DFT results

With GFN1-xTB (tight binding), we obtain for NbMo3S8 (P-6m2) (remark: doubtful: it relaxed to a cell whose proportions differ from the given one's by over 8%) a unit cell volume (12 atoms) of 208.6 Å³.